Computed values

Task: estimate the r²SCAN with HSE06 band edges result for antisite Se on the S sublattice (SeS) in ordered ZnSe0.5S0.5 in P3m1, trigonal (in the growth that favours it most).
Answer: formation energy with Fermi level in mid gap -0.01 eV

Task: estimate the r²SCAN+rVV10 result for In2GeTe6 in C2/c, monoclinic (remark: without LO-TO splitting).
Answer: highest zone-center phonon frequency 239 cm⁻¹